Calculated properties

r2SCAN gives Mo3MnB3 (No. 63) a magnetic moment per formula unit of 1.98 μB.